| compound | space group | theory | remark | result |
|---|---|---|---|---|
| Be5Sc | P6/mmm, hexagonal | RPBE | - | cell volume (Z = 1) 64.02 Å³ |
| Cs2CuHgF6 | I4/mmm, tetragonal | DFT (r2SCAN) | - | unit-cell volume 353.6 Å³; number of atoms in the cell 20 |
| Tl2HgSbS4 | C2 | r2SCAN+rVV10 | - | unit cell volume (16 atoms) 403.2 Å³ |
| Na4Se3S | P3m1 | hybrid DFT (HSE06) | - | unit cell volume (8 atoms) 197.3 Å³ |
| HfTiAsP | P63mc | DFT (PBEsol) | - | cell volume 136.2 Å³; number of formula units Z 2 |
| rutile-type zirconium oxide | - | hybrid DFT (HSE06) | - | conventional cell volume 76.50 Å³; number of formula units Z 2 |
| Sr2Ni6Sn | C2/m, monoclinic | DFT (r2SCAN) | - | volume of the unit cell (Z = 2) 301.8 Å³ |
| MnCoIr2 | P4/mmm | DFT (r2SCAN) | - | cell volume V (4 atoms) 53.20 Å³ |
| Ta2VCr3 | R-3m | DFT (r2SCAN) | - | unit cell volume (hexagonal axes, 18 atoms) 251.1 Å³ |
| A-type Y2O3 | P-3m1 | r2SCAN+rVV10 | - | unit-cell volume 67.05 Å³; number of formula units Z 1 |
| indium orthotantalate (InTaO4) | Cmmm, orthorhombic | DFT (r2SCAN) | - | unit-cell volume 148.3 Å³; number of atoms in the cell 12 |
| Ca8Mn3N8 | C2/m, monoclinic | DFT (r2SCAN) | - | unit cell volume (38 atoms) 611.4 Å³; volume per atom 16.09 Å³ |
| TmTe | P63/mmc | DFT (r2SCAN) | - | volume of the unit cell 224.6 Å³; number of atoms in the cell 8 |
| NpMn2Si2 | I4/mmm | DFT (r2SCAN) | doubtful | unit-cell volume 162.3 Å³; number of formula units Z 2 |
| Cd4B6O13 | I-43m | r2SCAN+rVV10 | - | cell volume V (46 atoms) 472.4 Å³ |
| Ti3CN2 | C2/m | DFT (r2SCAN) | - | unit cell volume (24 atoms) 232.3 Å³ |
| Pd6Au5Al | Immm, orthorhombic | DFT (PBEsol) | - | unit cell volume 371.8 Å³; number of formula units Z 2; volume per atom 15.49 Å³ |
| FrSnAs | P6_3mc, hexagonal | r2SCAN+rVV10 | - | unit cell volume (6 atoms) 218.1 Å³; volume per atom 36.35 Å³ |
| MgLi2SiS4 | C2, monoclinic | PET-OMat-S (machine-learned potential) | - | unit cell volume 329.7 Å³; number of formula units Z 2 |
| ZrFe6Ge6 | P6/mmm, hexagonal | DFT (PBEsol) | - | cell volume V 170.4 Å³; number of atoms in the cell 13; volume per atom 13.11 Å³ |
| divanadium hydride (V2H) | I4_1/amd, tetragonal | DFT (PBE) | - | unit cell volume 231.5 Å³; number of atoms in the cell 24 |
| CuSnP | P3m1, trigonal | r2SCAN+rVV10 | - | cell volume (3 atoms) 62.22 Å³; volume per atom 20.74 Å³ |
| InAl4PSb4 | I-4 | DFT (PBEsol) | - | unit cell volume 559.7 Å³; number of formula units Z 2; volume per atom 27.99 Å³ |
| Ti3S2Se4 | P3m1, trigonal | PBE+D3(BJ) | - | unit cell volume 177.4 Å³; number of formula units Z 1 |